{"compound": "Li4Y3BiS8", "space_group": "R-3m", "method": "r²SCAN shifted to the HSE06 gap", "photon energy at which the direct absorption coefficient reaches 1 μm⁻¹ [eV]": 3.55, "theoretical optical absorption onset relative to Eg [eV]": 0.72, "photon energy at which the direct absorption coefficient reaches 10 μm⁻¹ [eV]": 4.04, "α at 589 nm (direct transitions only) [per μm]": 0.00, "ideal solar cell efficiency for a 0.5 μm thick absorber with direct absorption only [%]": 0.9}
{"compound": "CuAgIn2", "space_group": "Imm2", "method": "DFT-r2SCAN", "hyperbolic spectral bandwidth Δ(ħω) [eV]": 0.00, "interband ε2 averaged over 800–2500 nm": 42}
{"compound": "2H-GaS", "system": "phosphorus dopant on a sulfur site (PS)", "method": "DFT-HSE06", "acceptor level (0/-1) above Ev [eV]": 0.55, "acceptor level (0/-1) below Ec [eV]": 1.86}
{"compound": "TiSiO4", "space_group": "I-4", "system": "-1.5% biaxial strain in the (001) plane", "method": "GW (G₀W₀@HSE06)", "remark": "doubtful: the result may owe much to the strain of another method's geometry", "theoretical Eg [eV]": 7.7}